C5H12ClNO2 (P2_1) was studied in r²SCAN+rVV10, where its V_zz(N) equals 2.01 ×10²¹ V/m², its EFG asymmetry parameter η at the N site equals 0.08, its magnitude of C_Q(N) equals 0.994 MHz, its position of the highest-frequency peak in the nitrogen NQR spectrum equals 0.765 MHz, its V_zz(Cl) equals 4.06 ×10²¹ V/m² and its EFG asymmetry parameter η at the Cl site equals 0.62. Within DFT (r2SCAN), the MgSn2F6(011) surface (P2_1/c) (outermost layer F, subsurface Sn, from the bulk band edges) is found to have a surface electron affinity χ of 2.81 eV. Within DFT (r2SCAN), YbAu4 (I4/m) is found to have a Fermi-level density of states of 0.95 per eV per atom. Within mBEEF, ZrPt2Ag (P4/mmm) is found to have a mean atomic volume of 16.8 Å³ per atom. Cs2Cu(SeO4)2·4H2O (P21/c) was studied in r²SCAN shifted to the HSE06 gap, where its index of refraction at 589 nm along a principal axis tilted 32° from a equals 1.54, its b-axis refractive index at 589 nm equals 1.55 and its n(589 nm) at 12° from c equals 1.57. The (100) surface of Pd4Ag3Ga (I4/mmm) (6.2 Å film) was studied in hybrid DFT (HSE06), where its work function equals 4.69 eV. Within vdW-DF2, AgGa6Sn (P4/mmm) is found to have a density of states within about 0.4 eV of the Fermi energy of 0.398 states/eV per atom. CmTlPo2 (R-3m) was studied in hybrid DFT (HSE06), where its calculated direct gap E_g^dir equals 0.91 eV.